Calculations on Dy3GaTe2 in Immm with DFT-r2SCAN (remark: 4f moments left out) yield a magnetic moment per atom of 0.00 Bohr magnetons per atom. With DFT-HSE06, we obtain for FePt4Zn in P4/mmm (-1.5% biaxial strain in the (001) plane) a magnetic moment per atom of 0.65 Bohr magnetons per atom. Calculations on Fr2NpF6 in No. 164 with DFT-r2SCAN yield a magnetic moment per atom of 0.00 Bohr magnetons per atom. With DFT-r2SCAN, we obtain for TaNi2Zn in Fm-3m a magnetic moment per atom of 0.00 Bohr magnetons per atom. Calculations on La2YbNiPt2Pb3 in No. 38 with DFT-r2SCAN yield a magnetic moment per atom of 0.00 Bohr magnetons per atom. With DFT-r2SCAN, we obtain for Sr3Ni2Ge2H3F in No. 44 a magnetic moment per atom of 0.00 Bohr magnetons per atom. With DFT-r2SCAN, we obtain for VNi3Pt4 in No. 139 a magnetic moment per atom of 0.26 Bohr magnetons per atom. With r²SCAN+U, we obtain for orthorhombic SrCuO2 a magnetic moment per atom of 0.00 Bohr magnetons per atom. Calculations on BiOS in No. 64 with rev-vdW-DF2 yield a magnetic moment per atom of 0.00 Bohr magnetons per atom. With BLYP, we obtain for corundum-type Co4Nb2O9 (remark: in its own antiferromagnetic order) a magnetic moment per atom of 0.00 Bohr magnetons per atom. Calculations on Rb2NbI6 in No. 12 with r²SCAN+rVV10 yield a magnetic moment per atom of 0.00 Bohr magnetons per atom. Calculations on MnP5O15 in No. 11 with r²SCAN+U+rVV10 yield a magnetic moment per atom of 0.19 Bohr magnetons per atom. Calculations on MgCoIrAl in No. 216 with DFT-r2SCAN yield a magnetic moment per atom of 0.00 Bohr magnetons per atom. With r²SCAN+U, we obtain for Cs3Sr2NpO6 in No. 12 a magnetic moment per atom of 0.17 Bohr magnetons per atom. Calculations on MnCuAs in Pnma with DFT-r2SCAN yield a magnetic moment per atom of 0.00 Bohr magnetons per atom. Calculations on MnAl in No. 123 (120° magnetic spiral) with DFT-r2SCAN yield a magnetic moment per atom of 0.00 Bohr magnetons per atom. Calculations on α-V5As3 with DFT-r2SCAN yield a magnetic moment per atom of 0.00 Bohr magnetons per atom. With DFT (LDA), we obtain for U3Ru2NiAl3 in No. 189 a magnetic moment per atom of 0.43 Bohr magnetons per atom. With r²SCAN+rVV10, we obtain for Ca4(O2)F6 in No. 65 a magnetic moment per atom of 0.00 Bohr magnetons per atom. With r²SCAN+rVV10, we obtain for Ba2MnS4 in No. 62 a magnetic moment per atom of 0.43 Bohr magnetons per atom. With r²SCAN+U, we obtain for Mn9Al2Si8O24(OH)8 in P-1 a magnetic moment per atom of 0.08 Bohr magnetons per atom. Calculations on CeCoIn5 in No. 123 with DFT-r2SCAN (remark: in its own antiferromagnetic order) yield a magnetic moment per atom of 0.00 Bohr magnetons per atom. With r²SCAN+rVV10, we obtain for Na3Cd4VS8 in No. 81 a magnetic moment per atom of 0.00 Bohr magnetons per atom. Calculations on BaIrO5 in No. 2 with DFT-r2SCAN yield a magnetic moment per atom of 0.00 Bohr magnetons per atom. With OFR2, we obtain for ZrIrCo4 in F-43m (+1.5% uniaxial strain along [001]) a magnetic moment per atom of 1.03 Bohr magnetons per atom. With DFT-r2SCAN, we obtain for Np2PON in No. 156 a magnetic moment per atom of 1.20 Bohr magnetons per atom. Calculations on GeSiS3 in No. 14 with DFT-r2SCAN yield a magnetic moment per atom of 0.00 Bohr magnetons per atom. Calculations on SrIr2Al3 in No. 191 with DFT-r2SCAN yield a magnetic moment per atom of 0.00 Bohr magnetons per atom. Calculations on V3O5F in No. 38 with r²SCAN+U yield a magnetic moment per atom of 0.44 Bohr magnetons per atom. Calculations on Cs2PtI4Cl2 in No. 12 with DFT-r2SCAN yield a magnetic moment per atom of 0.00 Bohr magnetons per atom. Calculations on CuV2Te4 in No. 6 with DFT-r2SCAN yield a magnetic moment per atom of 0.52 Bohr magnetons per atom. With r²SCAN+rVV10, we obtain for Mg5Te4S in No. 82 a magnetic moment per atom of 0.00 Bohr magnetons per atom.